Compound, Symmetry, Method, Result
Sr2Zn4AlInSi2, C2, rMS-RPBEl, volume of the unit cell 416.5 Å³; number of formula units Z 2
Sc4SbTe3, I4/mmm, r2SCAN+rVV10, unit cell volume 402.6 Å³; number of formula units Z 2
Ni7O8, "C2/m, #12", r2SCAN+U, unit-cell volume (60 atoms) 570.6 Å³
W2TaAl2LiN6, "C222_1, #20", r²SCAN, unit cell volume 439.2 Å³; number of formula units Z 4